Calculated properties

PET-OMat-S (machine-learned potential) gives Ba2Pt2RhAuB4 (space group C222) a cell volume V (Z = 2) of 368.8 Å³.

PBEsol gives Ta3GaC (space group Cmcm, #63) a cell volume V of 287.8 Å³ and a number of atoms in the cell of 20.

PBEsol gives Ni3AuCu2Sn2 (space group Amm2, #38) a cell volume V (Z = 2) of 223.1 Å³.

r²SCAN gives InS (space group C2/m) a cell volume V of 659.5 Å³ and a number of atoms in the cell of 24.

PET-OMat-S (machine-learned potential) gives Be5Pd (space group F-43m, #216) a cell volume V of 214.2 Å³ and a number of atoms in the cell of 24.

r²SCAN predicts that Lu3ScHfN4 (space group Cm, #8) has a cell volume V (18 atoms) of 253.7 Å³.

r2SCAN+rVV10 predicts that Cd2SbBr (space group I-42d) has a cell volume V of 546.7 Å³ and a number of atoms in the cell of 16.

r2SCAN+rVV10 predicts that Zn2I3Br (space group Pmm2, #25) has a cell volume V of 202.6 Å³, a number of formula units Z of 1 and a volume per atom of 33.76 Å³.

r2SCAN+rVV10 predicts that NaInSn2Se2S4 (space group C2/m, #12) has a cell volume V (20 atoms) of 502.6 Å³.

PET-OMAD-S (machine-learned potential) predicts that MgZn3O4 (space group P-43m) has a cell volume V of 94.61 Å³ and a number of formula units Z of 1.

r²SCAN predicts that CdBe3Te4 (space group I-42m, #121) has a cell volume V of 406.6 Å³ and a number of formula units Z of 2.

PBEsol predicts that CrPt2Cd (space group P4/mmm, #123) has a cell volume V of 60.29 Å³, a number of atoms in the cell of 4 and a volume per atom of 15.07 Å³.